Calculated properties

## FeCoPt2 (Cmmm)
r²SCAN results
magnetic moment: 5.99 μB/formula unit

## IrCoAl2 (P4/mmm)
GGA-PBEsol results
magnetic moment: 0.18 μB/formula unit

## Bi6TeO12 (R-3)
r²SCAN results
magnetic moment: 0.00 μB/formula unit

## Hf2ZrN (C2/c)
r²SCAN results
magnetic moment: 0.00 μB/formula unit

## Heusler Ru2ZrSn
r2SCAN+rVV10 results
magnetic moment: 0.00 μB/formula unit

## Ge2MoO7 (Cmmm)
r2SCAN+rVV10 results
magnetic moment: 0.00 μB/formula unit

## Fe4AlGe (C2/m)
r²SCAN results
magnetic moment: 10.04 μB/formula unit

## Cr4OS3Cl4 (Pmm2)
HSEsol results
remark: another spin order may be lower
magnetic moment: 12.0 μB/formula unit

## BaZrCu4 (P6/mmm)
GGA-PBE results
magnetic moment: 0.00 μB/formula unit

## Rb2(N3)Cl (I4/mmm)
r²SCAN results
magnetic moment: 0.00 μB/formula unit

## NaCaBiTi3O3F12 (Cc)
r2SCANh results
magnetic moment: 0.00 μB/formula unit

## Bi2Te2S (P-3m1)
rev-vdW-DF2 results
magnetic moment: 0.00 μB/formula unit

## TaVSe5 (Pmma)
LDA results
remark: another spin order may be lower
magnetic moment: 0.78 μB/formula unit

## Mo2Ga2C (P63/mmc)
r²SCAN results
magnetic moment: 0.00 μB/formula unit

## GaCrTeO6 (P42nm)
r2SCAN+rVV10 results
magnetic moment: 0.00 μB/formula unit

## NbBr5 (P-1)
r2SCAN+rVV10 results
magnetic moment: 0.00 μB/formula unit

## SrBiO3 (R3)
r²SCAN results
magnetic moment: 0.00 μB/formula unit

## Ta3CoB5 (R32)
r²SCAN results
magnetic moment: 0.00 μB/formula unit

## HfRePtSe6 (P3m1)
WC results
remark: another spin order may be lower
magnetic moment: 0.88 μB/formula unit

## MoRhGe (P-62m)
r²SCAN results
magnetic moment: 0.3 μB/formula unit

## Li2Pd2O3 (Immm)
r²SCAN results
magnetic moment: 0.00 μB/formula unit

## YCo2Zn5 (Immm)
r²SCAN results
magnetic moment: 0.00 μB/formula unit

## Ba2CuBi (Fm-3m)
r2SCAN+rVV10 results
magnetic moment: 0.00 μB/formula unit

## La2FeIn8 (P4/mmm)
r²SCAN results
magnetic moment: 0.00 μB/formula unit